SevenNet-l3i5 (machine-learned potential) gives Mn2CoFe3 (Cmmm) (remark: without LO-TO splitting) a maximum zone-center phonon frequency (no LO-TO splitting) of 319 cm⁻¹. r²SCAN+rVV10 predicts that LaSe$_{3}$Zr (C2/m, No. 12) has an orbital-resolved DOS at E$_{F}$ for La 5d (eV⁻¹ per La atom) of 0.37, an orbital-resolved DOS at E$_{F}$ for La 4f (eV⁻¹ per La atom) of 0.066, an orbital-resolved DOS at E$_{F}$ for Zr 4d (eV⁻¹ per Zr atom) of 1.01 and an orbital-resolved DOS at E$_{F}$ for Se 4p (eV⁻¹ per Se atom) of 0.066. r²SCAN+rVV10 predicts that K$_{2}$SnTe$_{3}$ (Cmce, No. 64) has a calculated band gap of 1.18 eV. r2SCAN gives LaY6In (P4/mmm) a CIELAB lightness of 78, a colour parameter a* of 1, a CIELAB b* of 3 and a chroma in the CIE L*a*b* colour space of 3. HSE06 predicts that GaLiN$_{2}$Sr (C2/m, No. 12) has a calculated smallest direct gap of 3.17 eV and a calculated band-gap energy (incl. SOC) of 3.17 eV. PBEsol gives La substituting for Sr (next to 3 Mg and 9 Sr) in Sr5Mg (R32) (1 in 20) a substitution energy of 0.51 eV. r²SCAN+rVV10 predicts that HgSe$_{3}$Zn$_{2}$ (Cc, No. 9) has a Pugh's ratio B/G of 2.74, a speed of longitudinal sound waves of 3.80 km/s, a speed of sound (transverse waves) of 1.88 km/s, a Debye-averaged speed of sound of 2.11 km/s, a Debye temperature (Θ$_{D}$) of 217 K and a minimum phonon thermal conductivity of 0.50 W/m-K. HSE06 predicts that a Si monovacancy in Al$_{2}$BeN$_{4}$Si (I$\bar{4}$2m, No. 121) has a transition level ε(1-/2-) measured from the VBM of 3.24 eV, a transition level ε(1-/2-) measured down from the CBM of 1.45 eV, a transition level ε(2-/3-) measured from the VBM of 3.73 eV, a transition level ε(2-/3-) measured down from the CBM of 0.96 eV, a transition level ε(3-/4-) measured from the VBM of 4.28 eV and a transition level ε(3-/4-) measured down from the CBM of 0.41 eV. r2SCAN predicts that the (111) face of FeGa$_{3}$ (iron trigallide) (P4$_{2}$/mnm, No. 136) (no spin) has a surface formation energy of 1.39 J/m². r2SCAN gives Au$_{4}$LaMgSn$_{2}$ (R$\bar{3}$m, No. 166) an ε$_{2}$ at 0.5 eV excluding the intraband (Drude) term of 99, an ε$_{2}$ at 0.75 eV excluding the intraband (Drude) term of 74, an ε$_{2}$ at 1 eV excluding the intraband (Drude) term of 50, an ε$_{2}$ at 1.25 eV excluding the intraband (Drude) term of 38, an ε$_{2}$ at 1.5 eV excluding the intraband (Drude) term of 27 and an ε$_{2}$ at 2 eV excluding the intraband (Drude) term of 21. r²SCAN+rVV10 predicts that AlSeCl7 (P1, #1) has an aluminum 3p occupation number per atom of 1.5, a selenium 4p occupation number per atom of 2.9, a chlorine 3p occupation number per atom of 5.3 and a band center ε_3p − E$_{VBM}$ of occupied Cl states of -1.56 eV. r²SCAN shifted to the HSE06 gap predicts that Ce$_{2}$LiNa$_{3}$O$_{6}$ (C2/m, No. 12) has a refractive index n (λ → ∞) of 1.88, a high-frequency dielectric constant of 3.54, a refractive index at 589 nm of 1.93, a double refraction at long wavelengths of 0.127, a Δn(589 nm) of 0.143 and an Abbe number V$_{d}$ of 27. r²SCAN+DMFT at 600 K with no U on the anions, paramagnetic, from the conductivity under 0.5 eV predicts that VO (vanadium(II) oxide) (C2/m, No. 12) has a ħω_p (DMFT, σ(ω) integrated from 0 to 0.5 eV) of 3.03 eV. r²SCAN+rVV10 predicts that rhombohedral SrZrN$_{2}$(10$\bar{1}$4) on tetragonal LaCuOS(101) has a work of separation (WoS) of 0.964 J/m² and a d$_{min}$ (film–substrate) of 2.43 Å. r2SCAN predicts that Mg$_{3}$Nb$_{6}$O$_{11}$ (P$\bar{3}$m1, No. 164) has a formation energy per atom of -2.68 eV atom⁻¹. r²SCAN+rVV10 gives SrGaAs (Pnma) a volume-normalised absorption cross-section of a small spherical particle in water over 400–700 nm of 9.4 μm²/μm³ and a volume-normalised absorption cross-section of a small spherical particle in water over 700–1350 nm of 4.8 μm²/μm³. r2SCAN predicts that CuGa$_{3}$La (101) (I4mm, No. 107) (Ga termination above Cu) has a WF of 4.51 eV. r²SCAN shifted to the HSE06 gap gives O$_{3}$PRb$_{2}$ (C2/m, No. 12) a refractive index at 589 nm for light polarized at 6° to a of 1.58, an index of refraction for b-polarized light (589 nm) of 1.59 and an index of refraction at 589 nm almost perpendicular to the ab-plane of 1.60. r2SCAN predicts that CaZrCu4Al2 (P-6m2) has a ρλ product along the least favorable axis of 39.2 ×10⁻¹⁶ Ω m². r2SCAN predicts that Al$_{2}$S$_{3}$ (dialuminum trisulfide) (R$\bar{3}$c, No. 167) (at 4 GPa) has a lowest zone-center optical phonon frequency (negative if imaginary) of 180.5 cm⁻¹. r²SCAN+SOC gives 3R-zirconium(II) chloride (R3m, No. 160) (remark: The undoped crystal's own electrons and holes change the coefficient by 10 μV/K or more up to 10¹⁸ per cm³ at 900 K, and the second set's often at heavier doping and lower temperature too. Those values hang on the gap, and on giving electrons and holes the same relaxation time. r2SCAN usually makes a gap too narrow. HSE06 gives these bands a gap of 1.36 eV) a relaxation-time-normalized electrical conductivity of the undoped crystal parallel to the a axis at 600 K of 0.0015 ×10¹⁸ per Ω m s, a relaxation-time-normalized electrical conductivity of the undoped crystal parallel to the a axis at 900 K of 0.065 ×10¹⁸ per Ω m s, a relaxation-time-normalized electrical conductivity of the undoped crystal parallel to the c axis at 600 K of 0.00047 ×10¹⁸ per Ω m s and a relaxation-time-normalized electrical conductivity of the undoped crystal parallel to the c axis at 900 K of 0.019 ×10¹⁸ per Ω m s. r²SCAN+rVV10 gives HgNiPaSe$_{3}$ (P$\bar{1}$, No. 2) a largest magnetic moment from the spin density integrated over an atomic sphere of 0.75 Bohr magnetons. r2SCAN gives Ca$_{2}$CuIrO$_{6}$ (C2/m, No. 12) a magnitude of the Cu spin magnetic moment with spin-orbit coupling of 0.55 Bohr magnetons and a magnitude of the Ir spin magnetic moment with spin-orbit coupling of 0.99 Bohr magnetons. r2SCAN gives CsCdGaF6 (Imma, #74) a gallium 4p occupation number per atom of 0.6, a band center ε_4p − E$_{VBM}$ of occupied Ga states of -3.84 eV, a fluorine 2p occupation number per atom of 5.7 and a band center ε_2p − E$_{VBM}$ of occupied F states of -2.11 eV. r2SCAN predicts that Ca3PtIn3Sn2 (P-62m) has a first-neighbor distance r(Pt–In) of 2.88 Å, a first-neighbor distance r(In–Sn) of 2.98 Å and a first-neighbor distance r(Ca–Pt) of 3.06 Å. r2SCAN predicts that V4InC2S (P-6m2) has a V$_{zz}$(In) of -20.3 ×10²¹ V/m², a quadrupole asymmetry parameter for indium of 0.00, a modulus of the indium nuclear quadrupole coupling e²Qq/h of 379 MHz, a highest In NQR frequency of 63.1 MHz, a V$_{zz}$(C) of 0.39 ×10²¹ V/m² and a quadrupole asymmetry parameter for carbon of 0.00. r²SCAN+rVV10 gives BiGaSn$_{2}$ (I$\bar{4}$2d, No. 122) a formation energy per atom of 0.05 eV atom⁻¹. HSE06 predicts that a random alloy of AlNb0.5Ta0.5O4 (C2/m) has a gap from the valence-band maximum to the conduction-band edge at zone-boundary k = (0, 0, 0.5) of 5.31 eV, a band gap from the valence band maximum to the conduction band edge near k = (0.83, 0, −0.17) of 5.40 eV and a band gap from the valence band maximum to the conduction band edge near k = (0.03, 0.43, 0.48) of 5.62 eV. r2SCAN gives Be3CdZn3S7 (R3m) a unit-cell parameter a of 3.691 Å, a unit cell dimension c of 64.43 Å, a mass density of 3.670 g/cm³ and a mean nearest-neighbour distance of 2.210 Å. r²SCAN+rVV10 predicts that Y4As2TeSe (P2/m) has a cell volume per atom of 25.4 A^3/atom. SevenNet-0 (machine-learned potential) predicts that CoMo (Pm$\bar{3}$m, No. 221) (remark: not the ground state) has a cell volume per atom of 13.4 A^3/atom. Meep, on r²SCAN predicts that Bi$_{2}$Hf$_{4}$Ir$_{5}$RhSb$_{4}$Ti$_{2}$ (P2$_{1}$/m, No. 11) has a wire-grid extinction ratio (ER) at λ = 365 nm of 37.5 dB and a wire-grid transmittance T at λ = 365 nm of 64 %.